Simulation summary

Pb2BaS3 [I4/mmm] by r²SCAN+rVV10 -> unit cell volume (12 atoms) 341.2 Å³
TaMgN2 [P4/mmm] by PET-OMat-S (machine-learned potential) -> volume of the unit cell (Z = 1) 41.32 Å³, volume per atom 10.33 Å³
MgCN2 [I-42d] by r2SCAN -> volume of the conventional unit cell (Z = 8) 440.3 Å³, volume per atom 13.76 Å³
Cu3S2Se [P-6m2] by SevenNet-l3i5 (machine-learned potential) -> unit cell volume 217.0 Å³, number of atoms in the cell 12
Bi3K3Te2SSe3 [Cm] by HSE06 -> unit cell volume 773.4 Å³, number of atoms in the cell 24, volume per atom 32.23 Å³
TlSrF3 [P4/nmm] by HSE06 -> unit cell volume 203.2 Å³, number of atoms in the cell 10, volume per atom 20.32 Å³
perovskite TiCaO3 [Pnma] by SevenNet-l3i5 (machine-learned potential) -> unit-cell volume (Z = 4) 229.1 Å³, volume per atom 11.45 Å³
B2 FeRh by PBE -> unit cell volume (2 atoms) 27.15 Å³